formula  space group  system  functional  result
Ba2Cu2AmNbO8  P4/mmm  -  r²SCAN+U  n(Am 5f) per atom summed over filled states 6.2; DOS-weighted average of E − E_VBM over occupied Am 5f states -0.72 eV; n(Nb 4d) per atom summed over filled states 2.5; DOS-weighted average of E − E_VBM over occupied Nb 4d states -5.45 eV; n(O 2p) per atom summed over filled states 5.0; DOS-weighted average of E − E_VBM over occupied O 2p states -3.73 eV
Sb in place of As at the interface of In0.5Al0.5As on In0.5Ga0.5As(001)  -  1.44×10¹⁴ per cm²  HSE  energy for As-site substitution in the In0.5Ga0.5As interior with respect to the main interfacial site 0.00 eV; site energy for As-site substitution in the third atomic plane of In0.5Ga0.5As (referenced to the main interfacial site) 0.00 eV; E(As site, 1st atomic layer of In0.5Ga0.5As) − E(main interface site) 0.06 eV; energy for As-site substitution in the In0.5Al0.5As interior with respect to the main interfacial site 0.12 eV